scandium sesquisulfide (Sc2S3) (R-3c); MACE-MPA-0 (machine-learned potential); cell volume V (hexagonal axes, Z = 6): 637.7 Å³
anatase TiO2 (I41/amd); r2SCAN+D3(BJ); volume of the unit cell (12 atoms): 135.7 Å³
Mn2 Pd1 Pt1 (P4/mmm); PBEsol (remark: not the ground state); volume of the unit cell (Z = 1): 57.58 Å³; volume per atom: 14.40 Å³
zirconium(IV) sulfide (ZrS2) (P2_1/c); r2SCAN; cell volume V: 248.6 Å³; number of atoms in the cell: 12